DFT results

Q: What does r²SCAN give for CdMnSe$_{2}$ (space group Cm) (+1.6% biaxial strain in the (001) plane)?
A: The net magnetic moment μ is 0.00 μB per atom.

Q: What does r²SCAN give for Sr$_{3}$Sc$_{2}$O$_{5}$Se (space group P4/mmm)?
A: The volume per atom is 16.6 Å³ per atom.

Experiment gives TlInSe2 (I4/mcm) a band gap of 1.2 eV (indirect).
Task: estimate the HISS result for tetragonal thallium indium diselenide (on the r2SCAN+rVV10 structure).
Answer: calculated bandgap 1.25 eV

Q: What does r²SCAN give for the interface between Pt$_{2}$Ge and diamond(110)?
A: The interface energy is 3.97 J/m^2.